First-principles data

crystal	symmetry	theory	result
YOs2Si2	I4/mmm	r2SCAN	volume of the unit cell (10 atoms) 166.8 Å³; volume per atom 16.68 Å³
TaAg5	P-62m	PET-OMat-S (machine-learned potential)	volume of the unit cell (6 atoms) 104.9 Å³
bcc In	-	vdW-DF-cx	volume of the unit cell 52.39 Å³; number of atoms in the cell 2; volume per atom 26.20 Å³
Y2ZrO3	P-3m1	r2SCAN	volume of the unit cell 79.01 Å³; number of atoms in the cell 6
AuRhCuZn	F-43m	PET-OMat-S (machine-learned potential)	volume of the unit cell 228.3 Å³; number of formula units Z 4
NaAl(SO4)2	C2/m	r2SCAN+rVV10	volume of the unit cell (Z = 2) 271.0 Å³
HfZr2TiS8	P-4m2	PBE	volume of the unit cell 241.3 Å³; number of formula units Z 1
Sn3S3Se2Te	R3	r2SCAN+D3(BJ)	volume of the unit cell (hexagonal axes) 695.2 Å³; number of formula units Z 3